HSE06 hybrid DFT gives ScPdCoGa in F-43m (remark: not the ground state) a conventional cell volume of 244.4 Å³ and a number of atoms in the cell of 16.
vdW-DF3-opt2 predicts that tetragonal Pt5Rh in P4/mmm has a conventional cell volume (6 atoms) of 90.43 Å³.
DFT-LDA gives tetragonal Ag2Pd5Mg in I4/mmm a conventional cell volume (Z = 2) of 236.1 Å³.
DFT (PBE) predicts that gray antimony (Sb) has a conventional cell volume (hexagonal axes) of 191.7 Å³, a number of atoms in the cell of 6 and a volume per atom of 31.95 Å³.
PET-MAD-S 1.6 (machine-learned potential) predicts that orthorhombic Nb2TaN3 in Amm2 has a conventional cell volume of 130.5 Å³ and a number of atoms in the cell of 12.
BEEF-vdW gives tetragonal GaAlSr6O2 in I4/mmm a conventional cell volume of 560.4 Å³ and a number of formula units Z of 2.
GFN1-xTB (tight binding) gives trigonal AlIn2P3 in P3m1 a conventional cell volume of 147.7 Å³ and a number of atoms in the cell of 6.
DFT (PBE) predicts that tetragonal CaSrNa5P3 in I-4m2 has a conventional cell volume of 519.7 Å³ and a number of formula units Z of 2.
r2SCAN meta-GGA gives tetragonal Ga2RuNiZr8 in P422 a conventional cell volume (Z = 1) of 238.2 Å³ and a volume per atom of 19.85 Å³.
rev-vdW-DF2 gives monoclinic Rh2IrSi2 in C2/m a conventional cell volume of 142.2 Å³ and a number of atoms in the cell of 10.
r2SCAN meta-GGA predicts that tetragonal Ir2MnTi in P4/mmm has a conventional cell volume (4 atoms) of 57.20 Å³.
GFN1-xTB (tight binding) gives InGaN2 in Pmmn a conventional cell volume of 116.1 Å³ and a number of formula units Z of 2.
DFT (PBEsol) predicts that TiAl3-type Ga3Nb has a conventional cell volume (8 atoms) of 123.6 Å³.
SCAN+rVV10 predicts that monoclinic WCs2O2F4 in C2/m has a conventional cell volume of 329.6 Å³ and a number of atoms in the cell of 18.
r²SCAN+rVV10 predicts that orthorhombic RhIrSr2Ba2O8 in Amm2 (remark: doubtful) has a conventional cell volume of 405.5 Å³ and a number of formula units Z of 2.
r²SCAN+rVV10 gives monoclinic GaZnAsTe in Cc a conventional cell volume (16 atoms) of 404.5 Å³.
r²SCAN+rVV10 gives Sn2GeO4 in P-1 a conventional cell volume (Z = 2) of 223.7 Å³.
DFT (PBEsol) predicts that orthorhombic CuScBaTe3 in Cmcm has a conventional cell volume of 673.9 Å³, a number of formula units Z of 4 and a volume per atom of 28.08 Å³.
r2SCAN meta-GGA predicts that NaLi3Ce2Se6 in C2/m has a conventional cell volume (24 atoms) of 572.2 Å³.
PET-OMat-S (machine-learned potential) predicts that tetragonal MnSn2 (manganese distannide) in P4/mmm (remark: not the ground state) has a conventional cell volume (3 atoms) of 69.92 Å³ and a volume per atom of 23.31 Å³.
PW91 gives CsCl-type RbI in Pm-3m a conventional cell volume (2 atoms) of 89.83 Å³.
rev-vdW-DF2 gives Nb7Sn in I4/mmm a conventional cell volume of 298.2 Å³ and a number of atoms in the cell of 16.
DFT (PBE) predicts that Y6PtNi12Al4 in Im-3m has a conventional cell volume (46 atoms) of 736.0 Å³.
rev-vdW-DF2 predicts that monoclinic GePTe3 in P21/m has a conventional cell volume (Z = 2) of 268.0 Å³.
r2SCAN meta-GGA predicts that monoclinic AuLuNa2Cl6 in P21/c has a conventional cell volume of 560.4 Å³ and a number of atoms in the cell of 20.
DFT (PBEsol) gives monoclinic MoVLi2O4 in C2/m a conventional cell volume (Z = 2) of 135.4 Å³.
DFT (PBE) predicts that rhombohedral ZnCd3TeSe3 in R3m has a conventional cell volume (hexagonal axes) of 712.0 Å³ and a number of formula units Z of 3.
r2SCAN meta-GGA predicts that orthorhombic ordered TiGe0.5Si1.5 in Amm2 has a conventional cell volume of 175.8 Å³ and a number of atoms in the cell of 12.
DFT (PBEsol) predicts that triclinic W6Mg3ScSi8 in P1 has a conventional cell volume (Z = 1) of 274.5 Å³.
SevenNet-0 (machine-learned potential) predicts that rhombohedral Ga3PO7 in R3m has a conventional cell volume (hexagonal axes, Z = 3) of 379.2 Å³.
CAM-B3LYP+SOC predicts that rhombohedral HfNa2TeO6 in R-3 has a conventional cell volume (hexagonal axes, Z = 3) of 354.2 Å³ and a volume per atom of 11.81 Å³.
DFT-LDA predicts that tetragonal LuYO2H2 in P-4m2 has a conventional cell volume of 135.6 Å³ and a number of formula units Z of 2.